Simulation summary

compound	symmetry	case	method	remark	result
AgGeSiP3	Cm	-	HSE06 + SOC	-	S (undoped, τ ∝ 1/DOS, 300 K) -298 μV/K; S (undoped, τ ∝ 1/DOS, 600 K) -94 μV/K; S (undoped, τ ∝ 1/DOS, 900 K) -33 μV/K
cubic Zr3Ni6Al2	Im-3m	-	r²SCAN	-	bulk modulus B0 158 GPa
monoclinic Mg4NiO5	C2/m	-	r2SCAN+U	-	conduction-band effective mass 5.60 m_e
cubic Hg3S2F2	I213	negative charge carriers (e⁻)	r2SCAN + SOC	-	peak relaxation-time-normalized power factor at 300 K 2.4 ×10¹⁰ W/(m K² s); peak relaxation-time-normalized power factor at 600 K 6.6 ×10¹⁰ W/(m K² s); peak relaxation-time-normalized power factor at 900 K 12 ×10¹⁰ W/(m K² s)
RhPdB	C2/m	-	r²SCAN	-	real permittivity ε′ at 633 nm -6.7; absorptive part ε2 of the complex permittivity for 633 nm light 19
trigonal Hf2Ni3CuIn2	P3m1	-	r²SCAN	-	Fermi-level density of states g(EF) in the presence of SOC 0.42 per eV per atom
orthorhombic PbBrCl	Pnma	holes	HSE06 + SOC	-	peak relaxation-time-normalized power factor at 300 K 15 ×10¹⁰ W/(m K² s); peak relaxation-time-normalized power factor at 600 K 28 ×10¹⁰ W/(m K² s); peak relaxation-time-normalized power factor at 900 K 30 ×10¹⁰ W/(m K² s)
CsK2InBr4	P2/m	-	r2SCAN+rVV10	-	m* of holes at 7° from the normal to (001) 1.6 m_e; hole effective mass along b 6.2 m_e; mh at 7° to [100] 10 m_e
SrMg2AsP	Cmmm	-	TPSS	-	formation energy from the elements -0.93 eV atom⁻¹
RbCu2SnF8	P-1	-	HSE	-	calculated band gap Eg 0.44 eV
Cs3MoSe3	C2/m	-	r2SCAN+rVV10	-	Vzz at the Mo nucleus -3.12 ×10²¹ V/m²; Mo quadrupolar asymmetry parameter ηQ 0.33; modulus of the molybdenum nuclear quadrupole coupling e²Qq/h 1.66 MHz; maximum molybdenum nuclear quadrupole resonance (NQR) frequency 0.487 MHz
tetragonal FeCo2NiN	P4/mmm	-	r²SCAN	-	bulk modulus B0 215 GPa
orthorhombic Y3BiTe2	Immm	-	r2SCAN+rVV10	-	occupied Te 5s band center relative to the Fermi level -12.95 eV; Te 5p PDOS per atom integrated over occupied states 4.5; occupied Te 5p band center relative to the Fermi level -4.67 eV
tetragonal BaPdPtAs2	I4/mmm	-	r²SCAN	-	Fermi-level density of states g(EF) in the presence of SOC 0.37 per eV per atom
tetragonal La2Pd4AgSi3	P-4m2	-	r²SCAN	-	bare plasma frequency ωpl 4.28 eV; vF,rms 4.99 ×10⁵ m/s; resistivity–mean free path product (ρλ) 14.6 ×10⁻¹⁶ Ω m²; lowest Drude plasma frequency 3.29 eV; maximum Drude plasma frequency 4.70 eV; resistivity–mean free path product along the best axis 12.3 ×10⁻¹⁶ Ω m²
triclinic ordered Ge0.3125Si0.6875	P1	negative charge carriers (e⁻)	r2SCAN + SOC	The undoped crystal's own electrons and holes change the coefficient by 10 μV/K or more up to 10¹⁹ per cm³ at 900 K, and the second set's often at heavier doping and lower temperature too. Those values hang on the gap, and on giving electrons and holes the same relaxation time. r2SCAN usually makes a gap too narrow. HSE06 gives these bands a gap of 1.03 eV	thermoelectric power at 900 K and a carrier density of 1e+18 cm⁻³ -189 μV/K; thermoelectric power at 900 K and a carrier density of 1e+19 cm⁻³ -427 μV/K; thermoelectric power at 900 K and a carrier density of 1e+20 cm⁻³ -256 μV/K; thermoelectric power at 900 K and a carrier density of 1e+21 cm⁻³ -97 μV/K